Calculated properties

Calculations on KU₂O₆ (potassium uranium oxide) in F-43m, #216 with r2SCAN+U yield a valence-band separation E_v1 − E_v2 within the VBM spin channel of 0.83 eV and an energy distance to the opposite-spin VBM of 0.78 eV.